First-principles data

Compound & Symmetry & Functional & r2SCAN electron-phonon resistivity at 300 K in the lowest-resistivity direction [μΩ·cm] & Maximum-to-minimum directional resistivity ratio from the r²SCAN functional & Phonon-limited resistivity at 77 K from the Ziman formula (r2SCAN) [μΩ·cm] & Phonon-limited (1/ρ)(dρ/dT) at T = 300 K from r2SCAN [% per K] & Drude momentum relaxation time at T = 300 K calculated with r²SCAN [fs] & r2SCAN plasma frequency [eV] \\
\hline
K$_{3}$LiTe & P-6m2, #187 & r²SCAN & 11.30 & 26.13 & 3.74 & 0.341 & 43.4 & 2.60 \\